DFT results

Q: What does MACE-MPA-0 (machine-learned potential) give for Pd3Cu [P63/mmc]?
A: The volume of the unit cell (Z = 2) is 118.0 Å³.

Task: estimate the r²SCAN result for magnesium orthostannate [R3m].
Answer: volume of the unit cell (hexagonal axes) 477.5 Å³, number of formula units Z 6 and volume per atom 11.37 Å³

Q: What does r2SCANh give for Ca3LaP3 [R3c]?
A: The unit cell volume (hexagonal axes) is 1040 Å³ and the number of atoms in the cell is 42.

Q: What does PET-OMat-S (machine-learned potential) give for zinc(II) oxide?
A: The cell volume (Z = 2) is 49.64 Å³ and the volume per atom is 12.41 Å³.

Q: What does r2SCAN+rVV10 give for C14H16N2OPd [P-1]?
A: The volume of the unit cell is 616.1 Å³ and the number of atoms in the cell is 68.

Task: estimate the r2SCAN+rVV10 result for Cu6I5Br [P3m1].
Answer: cell volume 305.0 Å³, number of formula units Z 1 and volume per atom 25.42 Å³

Q: What does r²SCAN give for NbCoRu [P63/mmc]?
A: The unit-cell volume (6 atoms) is 82.02 Å³ and the volume per atom is 13.67 Å³.

Q: What does r²SCAN give for HfCu2Zn [Fm-3m]?
A: The cell volume V (Z = 4) is 229.0 Å³.

Q: What does GGA-PBEsol give for ZrBeSi [P63/mmc]?
A: The unit cell volume is 85.55 Å³ and the number of atoms in the cell is 6.

Task: estimate the r²SCAN result for VWRe [P4mm].
Answer: unit-cell volume 87.24 Å³ and number of atoms in the cell 6

Q: What does r²SCAN give for PbSc2B2O7 [R32]?
A: The unit-cell volume (hexagonal axes, Z = 3) is 606.0 Å³ and the volume per atom is 16.83 Å³.

Task: estimate the r²SCAN result for ZrNbFe2P2 [Pmn21].
Answer: unit cell volume 158.1 Å³ and number of atoms in the cell 12

Task: estimate the r²SCAN result for Zr5CdPb3 [P63/mcm].
Answer: cell volume (18 atoms) 409.1 Å³

Task: estimate the r²SCAN result for Li3CuO2 [R32].
Answer: conventional cell volume (hexagonal axes, Z = 3) 178.9 Å³

Q: What does GGA-PBE give for Sc3AlGa4S12 [R3]?
A: The volume of the unit cell (hexagonal axes) is 1187 Å³ and the number of formula units Z is 3.

Task: estimate the r2SCAN+D3(BJ) result for WMo3S6Se2 [Imm2].
Answer: cell volume V 445.3 Å³ and number of atoms in the cell 24

Task: estimate the r²SCAN result for Gd2Sc2Si2C [I4/mmm].
Answer: unit-cell volume (Z = 2) 292.9 Å³

Task: estimate the rSCAN result for 2H-SiGe.
Answer: volume of the conventional unit cell 85.64 Å³, number of formula units Z 2 and volume per atom 21.41 Å³

Q: What does GGA-PBEsol give for CaTl2I4 [C2/m]?
A: The unit cell volume (14 atoms) is 563.2 Å³.

Q: What does r²SCAN give for RhPd2AuIn4 [R-3m]?
A: The unit cell volume (hexagonal axes) is 426.2 Å³ and the number of formula units Z is 3.

Task: estimate the r²SCAN result for BaCa2OsO6(O2) [P-1].
Answer: unit cell volume 156.8 Å³, number of atoms in the cell 12 and volume per atom 13.07 Å³

Task: estimate the r²SCAN result for Pd2AgH [Cmcm].
Answer: cell volume 198.6 Å³, number of formula units Z 4 and volume per atom 12.41 Å³

Task: estimate the GGA-PBEsol result for LiBiHf2O6 [I-42m].
Answer: unit-cell volume 256.0 Å³ and number of formula units Z 2

Q: What does GGA-PBEsol give for Ba3ZrTi2O9 [Amm2]?
A: The volume of the unit cell is 396.6 Å³, the number of formula units Z is 2 and the volume per atom is 13.22 Å³.

Task: estimate the r2SCAN+rVV10 result for tantalum triselenide [P21/m].
Answer: unit cell volume (Z = 4) 349.6 Å³

Task: estimate the MS-PBEl result for La3CuO6 [P2/m].
Answer: unit cell volume 150.5 Å³, number of formula units Z 1 and volume per atom 15.05 Å³

Q: What does SevenNet-l3i5 (machine-learned potential) give for Hf2Nb2CrC5 [R3m]?
A: The cell volume (hexagonal axes) is 339.6 Å³, the number of atoms in the cell is 30 and the volume per atom is 11.32 Å³.

Q: What does r²SCAN give for YPdGa2 [Cmcm]?
A: The volume of the conventional unit cell is 293.3 Å³, the number of formula units Z is 4 and the volume per atom is 18.33 Å³.

Task: estimate the r²SCAN result for AgCuSnSe4 [Imma].
Answer: unit cell volume 656.6 Å³ and number of formula units Z 4

Q: What does r²SCAN give for tin triphosphide [R-3m]?
A: The unit cell volume (hexagonal axes) is 511.0 Å³, the number of formula units Z is 6 and the volume per atom is 21.29 Å³.

Q: What does r2SCAN+D3(BJ)-ATM give for BaIrIn2 [Cmcm]?
A: The volume of the unit cell (Z = 4) is 412.8 Å³.

Q: What does GGA-PBEsol give for SrMg2AsBi [P3m1]?
A: The unit-cell volume (5 atoms) is 139.4 Å³.